Calculated properties

rhombohedral Ba4MgIr3O12 (space group R-3m) / r2SCAN / largest spin moment within a sphere: 0.65 μB
Ge0.238Ti0.762O2 (space group P42/mnm), random alloy / r2SCAN / mixing energy: 14.9 meV/atom / interaction parameter: 0.246 eV per shared site / density: 4.67 g/cm³ / volume above Vegard's law: 0.3 %